## germanium-tellurium-sulfur glass (24 at.% Ge, 26 at.% Te and 50 at.% S)
r²SCAN+rVV10 results
remark: a learned potential made the glass
static dielectric constant: 8.99

## 4H-SiC [P63mc], interstitial K
r²SCAN with HSE06 band edges results
remark: further charges may be stable
vertical emission energy for radiative hole capture by the 0 state: 1.53 eV